[GGA-PBEsol] PVO4 (No. 65) (remark: not the ground state): cell volume V = 103.0 Å³, number of atoms in the cell = 12